First-principles data

r²SCAN predicts that Cr2SrTl2O8 (R-3m, No. 166) (remark: has imaginary modes; without LO-TO splitting) has a maximum zone-center phonon frequency (no LO-TO splitting) of 940 cm⁻¹. GGA-PBEsol predicts that CuPt5P (P4/mmm, No. 123) (remark: without LO-TO splitting) has a maximum zone-center phonon frequency (no LO-TO splitting) of 352 cm⁻¹. r2SCAN+rVV10 gives ordered MgTe0.2Se0.8 (I-4m2, No. 119) (remark: without LO-TO splitting) a maximum zone-center phonon frequency (no LO-TO splitting) of 327 cm⁻¹. PET-OMAD-S (machine-learned potential) gives RhRuCaC2 (I-4m2, No. 119) (remark: without LO-TO splitting) a maximum zone-center phonon frequency (no LO-TO splitting) of 568 cm⁻¹. r²SCAN gives ordered Cs0.25K0.25Rb0.5MgP (I4mm, No. 107) (remark: without LO-TO splitting) a maximum zone-center phonon frequency (no LO-TO splitting) of 340 cm⁻¹. GGA-PBEsol gives Ti3WN4 (Cmm2, No. 35) (remark: without LO-TO splitting) a maximum zone-center phonon frequency (no LO-TO splitting) of 614 cm⁻¹. DFT-LDA predicts that SnSi5C6 (Pmm2, No. 25) (remark: without LO-TO splitting) has a maximum zone-center phonon frequency (no LO-TO splitting) of 896 cm⁻¹. PET-OMat-S (machine-learned potential) gives ordered Hf0.5Ti0.5IrCoGa (P-4m2, No. 115) (remark: without LO-TO splitting) a maximum zone-center phonon frequency (no LO-TO splitting) of 272 cm⁻¹. GGA-PBEsol predicts that Ag2SrSiSe4 (I-42m, No. 121) (remark: without LO-TO splitting) has a maximum zone-center phonon frequency (no LO-TO splitting) of 403 cm⁻¹. GGA-PBEsol gives FeAlAu2O4 (R-3m, No. 166) (remark: doubtful; without LO-TO splitting) a maximum zone-center phonon frequency (no LO-TO splitting) of 709 cm⁻¹. SevenNet-0 (machine-learned potential) predicts that Sr2CaAu (P4mm) (remark: without LO-TO splitting) has a maximum zone-center phonon frequency (no LO-TO splitting) of 147 cm⁻¹. GGA-PBEsol gives silver plumbite (C2/c, No. 15) (remark: without LO-TO splitting) a maximum zone-center phonon frequency (no LO-TO splitting) of 481 cm⁻¹. PET-OMat-S (machine-learned potential) gives VCu2Al (Fm-3m) (remark: without LO-TO splitting) a maximum zone-center phonon frequency (no LO-TO splitting) of 281 cm⁻¹. MACE-MPA-0 (machine-learned potential) gives Al4InN3As2 (R3m, No. 160) (remark: without LO-TO splitting) a maximum zone-center phonon frequency (no LO-TO splitting) of 727 cm⁻¹. r²SCAN gives FeSr2N2 (C2/m, No. 12) (remark: without LO-TO splitting) a maximum zone-center phonon frequency (no LO-TO splitting) of 615 cm⁻¹. r²SCAN gives Nb2FeNiSn2 (I-42d) (remark: without LO-TO splitting) a maximum zone-center phonon frequency (no LO-TO splitting) of 289 cm⁻¹. r²SCAN gives ordered Sn0.1Ge0.3Si0.6 (Imm2, No. 44) (remark: without LO-TO splitting) a maximum zone-center phonon frequency (no LO-TO splitting) of 482 cm⁻¹. GGA-PBEsol gives ZnLiKO2 (P3m1, No. 156) (remark: without LO-TO splitting) a maximum zone-center phonon frequency (no LO-TO splitting) of 552 cm⁻¹. GGA-PBEsol predicts that ordered ZnS0.5Te0.5 (P3m1, No. 156) (+1.2% isotropic strain within the (11-20) plane) (remark: without LO-TO splitting) has a maximum zone-center phonon frequency (no LO-TO splitting) of 316 cm⁻¹. MACE-MPA-0 (machine-learned potential) gives RhMnCaP2 (I-4m2, No. 119) (+0.5% uniaxial strain parallel to [100]) (remark: without LO-TO splitting) a maximum zone-center phonon frequency (no LO-TO splitting) of 320 cm⁻¹. r²SCAN gives Sr4N2S (Cmcm, No. 63) (remark: without LO-TO splitting) a maximum zone-center phonon frequency (no LO-TO splitting) of 450 cm⁻¹. r²SCAN predicts that Sr2Sb2O5 (C2/m) (remark: without LO-TO splitting) has a maximum zone-center phonon frequency (no LO-TO splitting) of 647 cm⁻¹. r²SCAN predicts that caesium lead iodide (R-3c, No. 167) (remark: without LO-TO splitting) has a maximum zone-center phonon frequency (no LO-TO splitting) of 116 cm⁻¹. PET-OMAD-S (machine-learned potential) gives RbBC (P63/mmc) (remark: without LO-TO splitting) a maximum zone-center phonon frequency (no LO-TO splitting) of 856 cm⁻¹.